compound & space group & method & result \\
\hline
CaLaZn$_{3}$ & Cmcm & DFT (r2SCAN) & unscreened Drude plasma frequency ħω_p 3.11 eV; smallest principal Drude plasma energy ħω_p 2.27 eV; lowest plasmon energy 11.80 eV; LSPR quality factor −ε′/ε″ (λ = 633 nm) 0.92; total solar absorptance of an opaque surface 33 %; T$_{vis}$ of a 10 nm film 37 % \\
Nb11Ru & Immm & DFT (r2SCAN) & unscreened Drude plasma frequency ħω_p 6.44 eV; smallest principal Drude plasma energy ħω_p 5.84 eV; lowest plasmon energy 10.76 eV; LSPR quality factor −ε′/ε″ (λ = 633 nm) 0.20; total solar absorptance of an opaque surface 31 %; T$_{vis}$ of a 10 nm film 17 % \\
BiLa$_{12}$Ru$_{6}$ & Im$\bar{3}$ & DFT (r2SCAN) & unscreened Drude plasma frequency ħω_p 2.09 eV; lowest plasmon energy 10.70 eV; LSPR quality factor −ε′/ε″ (λ = 633 nm) 0.08; total solar absorptance of an opaque surface 42 %; T$_{vis}$ of a 10 nm film 21 %; avg. Im ε$_{inter}$ for λ from 800 to 2500 nm 36 \\
CuPtZn$_{2}$ & P4/mmm & DFT (r2SCAN) & unscreened Drude plasma frequency ħω_p 7.95 eV; smallest principal Drude plasma energy ħω_p 7.43 eV; lowest plasmon energy 15.05 eV; LSPR quality factor −ε′/ε″ (λ = 633 nm) 1.8; total solar absorptance of an opaque surface 25 %; T$_{vis}$ of a 10 nm film 49 % \\
Ag$_{6}$AuBi & P4/mmm & DFT (r2SCAN) & unscreened Drude plasma frequency ħω_p 6.45 eV; smallest principal Drude plasma energy ħω_p 6.27 eV; LSPR quality factor −ε′/ε″ (λ = 633 nm) 1.3; total solar absorptance of an opaque surface 24 %; T$_{vis}$ of a 10 nm film 35 %; width of the hyperbolic region 0.00 eV \\
Sc2InTe4 & Cmcm & r2SCAN+rVV10 & unscreened Drude plasma frequency ħω_p 1.52 eV; smallest principal Drude plasma energy ħω_p 0.72 eV; lowest plasmon energy 15.72 eV; onset of interband transitions 0.50 eV; total solar absorptance of an opaque surface 59 %; T$_{vis}$ of a 10 nm film 27 % \\
Cu2Sb-type AsFeMn & - & DFT (r2SCAN) & unscreened Drude plasma frequency ħω_p 2.56 eV; smallest principal Drude plasma energy ħω_p 1.59 eV; lowest plasmon energy 18.26 eV; total solar absorptance of an opaque surface 48 %; T$_{vis}$ of a 10 nm film 24 %; width of the hyperbolic region 0.00 eV \\
Al$_{3}$Pd$_{2}$ZnZr$_{3}$ & P$\bar{6}$2m & DFT (r2SCAN) & unscreened Drude plasma frequency ħω_p 3.12 eV; smallest principal Drude plasma energy ħω_p 2.76 eV; lowest plasmon energy 14.72 eV; LSPR quality factor −ε′/ε″ (λ = 633 nm) 0.11; total solar absorptance of an opaque surface 41 %; T$_{vis}$ of a 10 nm film 22 % \\
Pt$_{3}$Sn$_{4}$ & C2/m & DFT (r2SCAN) & unscreened Drude plasma frequency ħω_p 4.81 eV; smallest principal Drude plasma energy ħω_p 3.26 eV; lowest plasmon energy 15.00 eV; LSPR quality factor −ε′/ε″ (λ = 633 nm) 0.02; total solar absorptance of an opaque surface 40 %; T$_{vis}$ of a 10 nm film 19 % \\
Ca$_{2}$Pd$_{4}$Zn$_{3}$ & Cmce & DFT (r2SCAN) & unscreened Drude plasma frequency ħω_p 3.67 eV; smallest principal Drude plasma energy ħω_p 3.41 eV; lowest plasmon energy 10.45 eV; LSPR quality factor −ε′/ε″ (λ = 633 nm) 0.63; total solar absorptance of an opaque surface 35 %; T$_{vis}$ of a 10 nm film 34 % \\
AuHfInTi & P4mm & DFT (r2SCAN) & unscreened Drude plasma frequency ħω_p 4.34 eV; smallest principal Drude plasma energy ħω_p 3.28 eV; lowest plasmon energy 13.17 eV; LSPR quality factor −ε′/ε″ (λ = 633 nm) 0.02; total solar absorptance of an opaque surface 44 %; T$_{vis}$ of a 10 nm film 29 % \\
B$_{2}$Ru$_{5}$SnTa$_{2}$ & P4/mbm & DFT (r2SCAN) & unscreened Drude plasma frequency ħω_p 2.98 eV; smallest principal Drude plasma energy ħω_p 1.46 eV; total solar absorptance of an opaque surface 49 %; T$_{vis}$ of a 10 nm film 17 %; width of the hyperbolic region 0.00 eV; avg. Im ε$_{inter}$ for λ from 800 to 2500 nm 15 \\
BaCuIn$_{2}$ & Cmcm & DFT (r2SCAN) & unscreened Drude plasma frequency ħω_p 3.95 eV; smallest principal Drude plasma energy ħω_p 3.48 eV; lowest plasmon energy 10.01 eV; LSPR quality factor −ε′/ε″ (λ = 633 nm) 0.02; total solar absorptance of an opaque surface 45 %; T$_{vis}$ of a 10 nm film 26 % \\
Mg3Ag2In3 & R32 & DFT (r2SCAN) & unscreened Drude plasma frequency ħω_p 5.11 eV; smallest principal Drude plasma energy ħω_p 4.78 eV; lowest plasmon energy 10.72 eV; LSPR quality factor −ε′/ε″ (λ = 633 nm) 0.65; total solar absorptance of an opaque surface 23 %; T$_{vis}$ of a 10 nm film 12 % \\
Ba2Ru2Ge2C & C2/m & DFT (r2SCAN) & unscreened Drude plasma frequency ħω_p 3.19 eV; smallest principal Drude plasma energy ħω_p 2.04 eV; lowest plasmon energy 11.51 eV; total solar absorptance of an opaque surface 57 %; T$_{vis}$ of a 10 nm film 38 %; width of the hyperbolic region 0.00 eV \\
Cu$_{2}$PtZn$_{5}$ & I4/mmm & DFT (r2SCAN) & unscreened Drude plasma frequency ħω_p 7.76 eV; smallest principal Drude plasma energy ħω_p 7.15 eV; lowest plasmon energy 14.13 eV; LSPR quality factor −ε′/ε″ (λ = 633 nm) 1.2; total solar absorptance of an opaque surface 23 %; T$_{vis}$ of a 10 nm film 35 % \\
Rh5PtGa4 & P4/mmm & DFT (r2SCAN) & unscreened Drude plasma frequency ħω_p 4.05 eV; smallest principal Drude plasma energy ħω_p 2.60 eV; lowest plasmon energy 19.54 eV; LSPR quality factor −ε′/ε″ (λ = 633 nm) 0.05; total solar absorptance of an opaque surface 41 %; T$_{vis}$ of a 10 nm film 24 % \\
In$_{5}$Zr & P4/mmm & DFT (r2SCAN) & unscreened Drude plasma frequency ħω_p 5.37 eV; smallest principal Drude plasma energy ħω_p 4.74 eV; lowest plasmon energy 12.13 eV; LSPR quality factor −ε′/ε″ (λ = 633 nm) 0.52; total solar absorptance of an opaque surface 24 %; T$_{vis}$ of a 10 nm film 9 % \\
CRhTi$_{2}$ & R$\bar{3}$m & DFT (r2SCAN) & unscreened Drude plasma frequency ħω_p 4.18 eV; smallest principal Drude plasma energy ħω_p 3.38 eV; lowest plasmon energy 10.90 eV; total solar absorptance of an opaque surface 44 %; T$_{vis}$ of a 10 nm film 23 %; width of the hyperbolic region 0.00 eV \\
Pd$_{3}$S$_{2}$Tl$_{2}$ & R$\bar{3}$m & DFT (r2SCAN) & unscreened Drude plasma frequency ħω_p 2.89 eV; smallest principal Drude plasma energy ħω_p 2.74 eV; LSPR quality factor −ε′/ε″ (λ = 633 nm) 0.14; total solar absorptance of an opaque surface 50 %; T$_{vis}$ of a 10 nm film 47 %; avg. Im ε$_{inter}$ for λ from 800 to 2500 nm 25 \\
Ge$_{4}$Ir$_{2}$Th$_{3}$ & C2/m & DFT (r2SCAN) & unscreened Drude plasma frequency ħω_p 2.38 eV; smallest principal Drude plasma energy ħω_p 2.14 eV; lowest plasmon energy 15.28 eV; total solar absorptance of an opaque surface 49 %; T$_{vis}$ of a 10 nm film 26 %; width of the hyperbolic region 0.00 eV \\
Co$_{3}$Pt$_{5}$ & P4/mmm & DFT (r2SCAN) & unscreened Drude plasma frequency ħω_p 6.67 eV; smallest principal Drude plasma energy ħω_p 5.09 eV; LSPR quality factor −ε′/ε″ (λ = 633 nm) 0.59; total solar absorptance of an opaque surface 28 %; T$_{vis}$ of a 10 nm film 17 %; width of the hyperbolic region 0.00 eV \\
AlCrMn$_{2}$ & Fm$\bar{3}$m & DFT (r2SCAN) & unscreened Drude plasma frequency ħω_p 3.97 eV; lowest plasmon energy 15.45 eV; total solar absorptance of an opaque surface 49 %; T$_{vis}$ of a 10 nm film 38 %; avg. Im ε$_{inter}$ for λ from 800 to 2500 nm 23 \\
AuInSc & P6$_{3}$/mmc & DFT (r2SCAN) & unscreened Drude plasma frequency ħω_p 5.40 eV; smallest principal Drude plasma energy ħω_p 4.66 eV; lowest plasmon energy 11.80 eV; LSPR quality factor −ε′/ε″ (λ = 633 nm) 0.18; total solar absorptance of an opaque surface 40 %; T$_{vis}$ of a 10 nm film 25 % \\